Cmcm CrB(010) on I-4 Cu2ZnSnSe4(100) by r²SCAN+rVV10 (remark: this method failed a lab check: work of separation) => W_sep 2.48 J m⁻²
P21/m ZrSe3(001) on F-43m ScNiBi(110) by r²SCAN+rVV10 => W_sep 1.06 J m⁻², shortest distance across the interface 2.36 Å, interface dipole 0.76 eV
cubic gallium nitride (110) with a cubic zinc telluride (110) overlayer by r²SCAN+rVV10 => W_sep 1.08 J m⁻², shortest distance across the interface 2.01 Å, interface dipole 0.0670 eV
cubic potassium magnesium fluoride (100) with a rhombohedral RbTmS2(0001) overlayer by r²SCAN+rVV10 => W_sep 0.227 J m⁻², shortest distance across the interface 2.84 Å, interface dipole -0.0738 eV
tetragonal CoPt(001) with a cubic Nb3Pt(100) overlayer by r²SCAN+rVV10 => W_sep 5.04 J m⁻², shortest distance across the interface 2.69 Å, ΔΦ (Nb3Pt relative to CoPt) -0.861 eV
orthorhombic SrCaGe(100) with a cubic antiperovskite Ca3PN(100) overlayer by r²SCAN+rVV10 => W_sep 1.34 J m⁻², shortest distance across the interface 2.31 Å, interface dipole -0.08 eV
body-centered cubic tungsten(100) with a hexagonal AuSn(10-11) overlayer by r²SCAN+rVV10 => W_sep 3.87 J m⁻², shortest distance across the interface 2.79 Å, ΔΦ (AuSn relative to W) -0.0410 eV
tetragonal Ba4Sb2O(001) with a fcc copper(100) overlayer by r²SCAN+rVV10 (remark: this method failed a lab check: work of separation) => W_sep 1.06 J m⁻²
indium(101) coating on lithium niobate (11−20) (lithium niobate structure) by r²SCAN+rVV10 (remark: this method failed a lab check: a work of adhesion's change between two substrates) => W_sep 0.480 J m⁻², Wad (capped at 2γ_metal) 0.484 J m⁻², equilibrium wetting angle θeq 93.7 deg
sulvanite-type copper tantalum telluride (110) with a hexagonal molybdenum diselenide (0001) overlayer by r²SCAN+rVV10 => W_sep 0.30 J m⁻², shortest distance across the interface 2.39 Å, interface dipole -0.19 eV
cubic titanium carbide (100) with a fcc nickel(100) overlayer by r²SCAN+rVV10 => W_sep 3.50 J m⁻², shortest distance across the interface 1.99 Å, ΔΦ (Ni relative to TiC) 0.54 eV
L12 trinickel silicide (110) with a fcc copper(110) overlayer, lattice match 3 by r²SCAN+rVV10 => W_sep 4.96 J m⁻², shortest distance across the interface 2.48 Å, ΔΦ (Cu relative to Ni3Si) 0.0606 eV
cubic titanium carbide (100) with a cubic iridium(100) overlayer by r²SCAN+rVV10 => W_sep 4.03 J m⁻², shortest distance across the interface 2.10 Å, ΔΦ (Ir relative to TiC) 1.12 eV
Pnnm PtO2(010) on Pnma CaSnO3(100) by r²SCAN+rVV10 => W_sep 2.40 J m⁻², shortest distance across the interface 1.99 Å, interface dipole 1.91 eV
anosovite-type tantalum(V) nitride (001) with a monoclinic Ni3Sn4(100) overlayer by r²SCAN+rVV10 (remark: this method failed a lab check: work of separation) => W_sep 2.26 J m⁻²
tetragonal copper aluminum disulfide (110) with a hexagonal cadmium sulfide (11-20) overlayer by r²SCAN+rVV10 => W_sep 0.45 J m⁻², shortest distance across the interface 2.24 Å, interface dipole -0.51 eV
P6/mmm LaCu2(10-11) on R-3m Ba3V2O8(01-12) by r²SCAN+rVV10 (remark: this method failed a lab check: work of separation) => W_sep 0.945 J m⁻²
R-3m TlBiS2(01-12) on Fm-3m CaS(100) by r²SCAN+rVV10 => W_sep 0.628 J m⁻², shortest distance across the interface 2.76 Å, interface dipole 1.07 eV
hexagonal niobium diboride (10-11) with a fcc copper(110) overlayer by r²SCAN+rVV10 => W_sep 2.83 J m⁻², shortest distance across the interface 1.96 Å, ΔΦ (Cu relative to NbB2) 0.149 eV
cubic sodium bromide (110) with a rhombohedral LaSb5O12(10-14) overlayer by r²SCAN+rVV10 => W_sep 0.601 J m⁻², shortest distance across the interface 2.23 Å
cubic lithium chloride (100) with an orthorhombic iron diphosphide (101) overlayer by r²SCAN+rVV10 => W_sep 0.33 J m⁻², shortest distance across the interface 2.52 Å, interface dipole 0.99 eV
I-42m Cu2CdGeSe4(001) on C2/c Li3TaO4(001) by r²SCAN+rVV10 => W_sep 0.59 J m⁻², shortest distance across the interface 1.96 Å, interface dipole 0.20 eV
rhombohedral RbLuO2(0001) with a hexagonal indium nitride (10-10) overlayer by r²SCAN+rVV10 => W_sep 0.63 J m⁻², shortest distance across the interface 3.13 Å, interface dipole 3.17 eV
monoclinic Cu2SiS3(010) with a fluorite-type PtIn2(110) overlayer by r²SCAN+rVV10 (remark: this method failed a lab check: work of separation) => W_sep 0.94 J m⁻²
tetragonal cadmium germanium arsenide (100) with a hexagonal zinc oxide (10-10) overlayer by r²SCAN+rVV10 => W_sep 1.04 J m⁻², shortest distance across the interface 1.78 Å, interface dipole 0.40 eV
I4/mmm TiAl3(001) on Fm-3m Co2MnSi(211), fit 3 by r²SCAN+rVV10 => W_sep 4.06 J m⁻², shortest distance across the interface 2.26 Å
Fd-3m Ca2Ta2O7(100) on Fm-3m RbCl(100) by r²SCAN+rVV10 => W_sep 0.49 J m⁻², shortest distance across the interface 2.50 Å, interface dipole 0.20 eV
R-3m Ti5Al2C3(0001) on Pnma TcP3(100) by r²SCAN+rVV10 (remark: this method failed a lab check: work of separation) => W_sep 4.83 J m⁻²
tetragonal calcium peroxide (001) with a hexagonal AuSn(10-11) overlayer by r²SCAN+rVV10 (remark: this method failed a lab check: work of separation) => W_sep 1.64 J m⁻²
monoclinic aluminum niobate (001) with a triclinic Nb2Se9(010) overlayer by r²SCAN+rVV10 => W_sep 0.419 J m⁻², shortest distance across the interface 1.90 Å, interface dipole 1.44 eV
β-Ta2N(10-10) with a hexagonal molybdenum phosphide (10-10) overlayer by r²SCAN+rVV10 => W_sep 3.97 J m⁻², shortest distance across the interface 2.43 Å, ΔΦ (MoP relative to Ta2N) 1.15 eV
Fm-3m Al(100) on I4/mmm Ca4P2O(001) by r²SCAN+rVV10 (remark: this method failed a lab check: work of separation) => W_sep 0.867 J m⁻²